First-principles data

Calculations on hexagonal ordered In₀.₇₅Ga₀.₂₅N in P6₃mc, No. 186 with r²SCAN+rVV10 yield a rigidity modulus of 65 GPa and a tensile modulus of 172 GPa.
Calculations on tetragonal LaPdSi in I4₁md, No. 109 with DFT (r2SCAN) yield a rigidity modulus of 33.0 GPa, a tensile modulus of 89.1 GPa, a transverse contraction ratio of 0.35, a crystal density of 6.75 g/cm³, a bulk modulus of 98.5 GPa and a universal anisotropy of 0.11.
Calculations on monoclinic IrNb₃S₈ in C2/c, No. 15 with r²SCAN+rVV10 yield a rigidity modulus of 29.6 GPa, a tensile modulus of 73.1 GPa, a transverse contraction ratio of 0.23, a crystal density of 5.22 g/cm³, a bulk modulus of 36.0 GPa and a universal anisotropy of 4.0.
Calculations on tetragonal W₂Be in I4/mcm, No. 140 with DFT (r2SCAN) yield a rigidity modulus of 171 GPa and a tensile modulus of 426 GPa.
With DFT (r2SCAN), we obtain for cubic Er₃InN in Pm3̄m, No. 221 a rigidity modulus of 75.6 GPa, a tensile modulus of 181 GPa, a transverse contraction ratio of 0.20, a crystal density of 9.89 g/cm³, a bulk modulus of 99.7 GPa and a universal anisotropy of 0.01.
With DFT (r2SCAN), we obtain for triclinic ordered Ga₀.₆Al₀.₄ in P1̄, No. 2 a rigidity modulus of 13.1 GPa, a tensile modulus of 37.0 GPa, a transverse contraction ratio of 0.41, a crystal density of 5.15 g/cm³, a bulk modulus of 67.8 GPa and a universal anisotropy of 0.81.
With DFT (r2SCAN), we obtain for cubic GaAl₃₁N₃₂ in P4̄3m, No. 215 a rigidity modulus of 131 GPa and a tensile modulus of 326 GPa.
With DFT (r2SCAN), we obtain for La2ScRh4Sb3 in P-4m2 a rigidity modulus of 27.3 GPa, a tensile modulus of 76.0 GPa, a transverse contraction ratio of 0.39, a crystal density of 8.46 g/cm³, a bulk modulus of 116 GPa and a universal anisotropy of 0.80.
With DFT (r2SCAN), we obtain for monoclinic CsCOF₃ in P2₁/c, No. 14 a rigidity modulus of 4.5 GPa, a tensile modulus of 12.4 GPa, a transverse contraction ratio of 0.37, a crystal density of 3.32 g/cm³, a bulk modulus of 15.2 GPa and a universal anisotropy of 1.5.
Calculations on monoclinic PbTi₃O₇ in P2₁/m, No. 11 with r²SCAN+rVV10 yield a rigidity modulus of 75 GPa and a tensile modulus of 194 GPa.
With DFT (r2SCAN), we obtain for tetragonal Pd₃As in I4̄, No. 82 a rigidity modulus of 24 GPa and a tensile modulus of 69 GPa.
With DFT (r2SCAN), we obtain for orthorhombic Ti₃InN in Cmcm, No. 63 a rigidity modulus of 80.9 GPa, a tensile modulus of 204 GPa, a transverse contraction ratio of 0.26, a crystal density of 6.03 g/cm³, a bulk modulus of 138 GPa and a universal anisotropy of 0.37. In the lab, Ti3InN (cubic, Pm-3m) shows a density of 6.15 g/cm³ (X-ray density).
Calculations on cubic Cu₄Al in P2₁3, No. 198 with DFT (r2SCAN) yield a rigidity modulus of 55.4 GPa, a tensile modulus of 147 GPa, a transverse contraction ratio of 0.33, a crystal density of 7.66 g/cm³, a bulk modulus of 145 GPa and a universal anisotropy of 0.31.
With DFT (r2SCAN), we obtain for orthorhombic LuZr₅Ge₄ in Amm2, No. 38 a rigidity modulus of 78 GPa and a tensile modulus of 192 GPa.
With DFT (r2SCAN), we obtain for VSiSb in P4/nmm a rigidity modulus of 114 GPa, a tensile modulus of 269 GPa, a transverse contraction ratio of 0.17, a crystal density of 6.81 g/cm³, a bulk modulus of 137 GPa and a universal anisotropy of 0.10.
With r²SCAN+rVV10, we obtain for orthorhombic Sr₃AlP₃ in Cmce, No. 64 a rigidity modulus of 29.1 GPa, a tensile modulus of 73.8 GPa, a transverse contraction ratio of 0.27, a crystal density of 3.43 g/cm³, a bulk modulus of 53.3 GPa and a universal anisotropy of 0.15.
Calculations on monoclinic MnNbVO₆ in Cm, No. 8 with r²SCAN+U yield a rigidity modulus of 50.5 GPa, a tensile modulus of 131 GPa, a transverse contraction ratio of 0.30, a crystal density of 4.55 g/cm³, a bulk modulus of 103 GPa and a universal anisotropy of 0.64.
Calculations on telluronevskite (Bi₃TeSe₂) with r²SCAN+rVV10 yield a rigidity modulus of 19.6 GPa, a tensile modulus of 49.7 GPa, a transverse contraction ratio of 0.27, a crystal density of 8.00 g/cm³, a bulk modulus of 33.0 GPa and a universal anisotropy of 2.1.
Calculations on tetragonal LiLaAuGe₂ in I4̄m2, No. 119 with DFT (r2SCAN) yield a rigidity modulus of 53 GPa and a tensile modulus of 132 GPa.
With r²SCAN+U, we obtain for orthorhombic CrVO4 in Cmcm a rigidity modulus of 63.2 GPa, a tensile modulus of 159 GPa, a transverse contraction ratio of 0.26, a crystal density of 4.01 g/cm³, a bulk modulus of 103 GPa and a universal anisotropy of 0.35. When CrVO4 (Cmcm) is measured, the bulk modulus is 63 GPa (CrVO4-type).
Calculations on trigonal Hf₄C₃Cl₂ in P3̄m1, No. 164 with DFT (r2SCAN) yield a rigidity modulus of 37 GPa and a tensile modulus of 92 GPa.
Calculations on orthorhombic Cu₆Zn₂Ge in Cmcm, No. 63 with DFT (r2SCAN) yield a rigidity modulus of 39 GPa and a tensile modulus of 107 GPa.
With DFT (r2SCAN), we obtain for orthorhombic CaPdAs₂ in Cmcm, No. 63 a rigidity modulus of 20.1 GPa, a tensile modulus of 55.7 GPa, a transverse contraction ratio of 0.38, a crystal density of 5.90 g/cm³, a bulk modulus of 75.9 GPa and a universal anisotropy of 1.2.
With DFT (r2SCAN), we obtain for trigonal Pr₂O₂(CN₂) in P3̄m1, No. 164 a rigidity modulus of 22.1 GPa, a tensile modulus of 62.3 GPa, a transverse contraction ratio of 0.41, a crystal density of 5.19 g/cm³, a bulk modulus of 112 GPa and a universal anisotropy of 6.5.
Calculations on tetragonal La₂RuRh₃Si₄ in P4̄m2, No. 115 with DFT (r2SCAN) yield a rigidity modulus of 87.9 GPa, a tensile modulus of 216 GPa, a transverse contraction ratio of 0.23, a crystal density of 7.51 g/cm³, a bulk modulus of 129 GPa and a universal anisotropy of 0.50.
Calculations on monoclinic AgCdGaTe₃ in Cc, No. 9 with r²SCAN+rVV10 yield a rigidity modulus of 15 GPa and a tensile modulus of 42 GPa.
With r²SCAN+U, we obtain for SrMgMnO3 in Imm2 a rigidity modulus of 64 GPa and a tensile modulus of 162 GPa.
With DFT (r2SCAN), we obtain for monoclinic Sc₄ZrCo in C2/m, No. 12 a rigidity modulus of 39.7 GPa, a tensile modulus of 99.2 GPa, a transverse contraction ratio of 0.25, a crystal density of 4.26 g/cm³, a bulk modulus of 65.2 GPa and a universal anisotropy of 0.25.
Calculations on monoclinic Ti₂NiSb in P2₁/m, No. 11 with DFT (r2SCAN) yield a rigidity modulus of 55.1 GPa, a tensile modulus of 145 GPa, a transverse contraction ratio of 0.31, a crystal density of 6.75 g/cm³, a bulk modulus of 127 GPa and a universal anisotropy of 1.8.
With DFT (r2SCAN), we obtain for tetragonal YPdAgSi₂ in I4̄m2, No. 119 a rigidity modulus of 60.1 GPa, a tensile modulus of 156 GPa, a transverse contraction ratio of 0.29, a crystal density of 6.79 g/cm³, a bulk modulus of 125 GPa and a universal anisotropy of 0.09.
Calculations on orthorhombic Mg₂MnAl₃ in Cmcm, No. 63 with DFT (r2SCAN) yield a rigidity modulus of 57 GPa and a tensile modulus of 134 GPa.
Calculations on LaMgCrSnO6 in Pc with r²SCAN+U yield a rigidity modulus of 87.7 GPa, a tensile modulus of 226 GPa, a transverse contraction ratio of 0.29, a crystal density of 6.13 g/cm³, a bulk modulus of 179 GPa and a universal anisotropy of 0.03.